DFT results

GGA-PBEsol predicts that MgKP [P4/nmm] has a softest optical mode frequency at q = 0 (negative if unstable) of 107.2 cm⁻¹, a lattice thermal conductivity at 300 K, averaged over x, y and z of 4.161 W/m·K, an in-plane (⊥ c) lattice thermal conductivity at 300 K of 5.272 W/m·K, a c-axis lattice thermal conductivity at 300 K of 1.939 W/m·K and an isotopically pure lattice thermal conductivity κ_pure at 300 K, averaged over x, y and z of 4.229 W/m·K.